Simulation summary

Nb₅Se₄ (#87) by GGA-PBEsol => density of states within about 0.2 eV of the Fermi level 0.543 states/eV per atom
MgLaPtGe2 (I-4m2) by GGA-PBEsol => formation energy -0.85 eV per atom
Cu(VO)₂(PO₄)₂ (#14) by r2SCAN+U => magnetic moment 0.00 μB per atom
Sr2Co2P2N (C2/m) by HSE => theoretical band gap 0.00 eV